Simulation summary

HfZrTiS6 [P3m1]; rVV10; cell volume 196.4 Å³; number of formula units Z 1
CdGaAsSe [R3m, No. 160]; HSE06; cell volume (hexagonal axes, 12 atoms) 308.1 Å³; volume per atom 25.67 Å³
Ti2WNi [Cmmm]; PET-OMat-S (machine-learned potential); unit-cell volume (Z = 2) 119.0 Å³
In3AlN4 [R-3m]; PET-OMat-S (machine-learned potential); unit cell volume (hexagonal axes) 285.3 Å³; number of formula units Z 3; volume per atom 11.89 Å³
BeGa2S4 [I-42m, No. 121]; r2SCAN; unit cell volume (14 atoms) 270.1 Å³
(NH4)6Sb4(SO4)3F12 [P3]; revPBE+D3; volume of the unit cell (Z = 3) 1931 Å³; volume per atom 10.55 Å³
UFe3B2 [P6/mmm]; CHGNet 0.3.0 (machine-learned potential); unit cell volume (6 atoms) 64.52 Å³
In3Se4 [R-3m, No. 166]; PBEsol; unit cell volume (hexagonal axes, Z = 3) 523.1 Å³; volume per atom 24.91 Å³
Ti4Ni4Si3Ge [Pm]; SevenNet-l3i5 (machine-learned potential); volume of the conventional unit cell 161.1 Å³; number of formula units Z 1; volume per atom 13.43 Å³
Rb2PdAgF6 [I4/mmm]; PBEsol; volume of the conventional unit cell 324.0 Å³; number of atoms in the cell 20; volume per atom 16.20 Å³
Hf2MoSiC4 [P3m1]; vdW-DF3-opt2; unit cell volume (Z = 1) 109.7 Å³; volume per atom 13.71 Å³
Mg2NaInSe4 [Cm]; WC; unit cell volume (16 atoms) 447.9 Å³
Ti5Mo4Co [P4/mmm, No. 123]; SOGGA; cell volume 146.7 Å³; number of atoms in the cell 10; volume per atom 14.67 Å³
Ca3Al4Si6 [P-3m1, No. 164]; r2SCAN; unit cell volume 273.5 Å³; number of atoms in the cell 13
ordered Ca4Cd0.5Zn0.5Fe3Si8O24 [C2, No. 5]; r2SCAN+U; conventional cell volume 1822 Å³; number of atoms in the cell 160
Ta4RuFe3 [P4/mmm]; HSE06; volume of the conventional unit cell (Z = 1) 120.9 Å³; volume per atom 15.12 Å³
NaScTe2 [R-3m, No. 166]; PET-OMat-S (machine-learned potential); unit cell volume (hexagonal axes) 352.9 Å³; number of formula units Z 3
ZrIrZnIn [F-43m, No. 216]; PBEsol; volume of the unit cell 272.5 Å³; number of formula units Z 4; volume per atom 17.03 Å³
HfTi2GeO8 [P2/m, No. 10]; PBE; conventional cell volume 131.4 Å³; number of atoms in the cell 12
MnRh2Pb4 [P4/mmm, No. 123]; MACE-MPA-0 (machine-learned potential) (remark: not the ground state); unit-cell volume (7 atoms) 156.8 Å³; volume per atom 22.40 Å³
SrCaTiZrO6 [F-43m, No. 216]; PBEsol; cell volume V 508.9 Å³; number of formula units Z 4; volume per atom 12.72 Å³
ordered GaP0.2As0.8 [Cm, No. 8]; PBEsol; volume of the unit cell 442.5 Å³; number of atoms in the cell 20
Hf2BBi2 [P-3m1]; r2SCAN; unit cell volume (5 atoms) 119.3 Å³; volume per atom 23.86 Å³
Fe8Ge3O16 [Cm, No. 8]; r2SCAN+U; volume of the unit cell 597.2 Å³; number of atoms in the cell 54
FeCoNi2 [P4/mmm, No. 123]; r2SCAN; cell volume V 43.48 Å³; number of atoms in the cell 4
BaNi2(AsO4)2 [R-3]; r2SCAN+U; unit cell volume (hexagonal axes, Z = 3) 504.7 Å³
CsI3 [R-3m]; PBEsol; unit cell volume (hexagonal axes) 860.3 Å³; number of atoms in the cell 12
VFeIrBe [F-43m, No. 216]; r2SCAN; unit cell volume 181.6 Å³; number of formula units Z 4
OsS2 [Pnnm]; r2SCAN; cell volume V 93.24 Å³; number of atoms in the cell 6
Li2PbO2 [C2/c]; WC; conventional cell volume (Z = 4) 292.5 Å³; volume per atom 14.63 Å³
Ba2TiMoO6 [Fm-3m]; PBE; unit cell volume 533.1 Å³; number of formula units Z 4; volume per atom 13.33 Å³
Pb4SSe3 [I4/mmm, No. 139]; PET-OMAD-S (machine-learned potential); unit-cell volume 888.9 Å³; number of formula units Z 4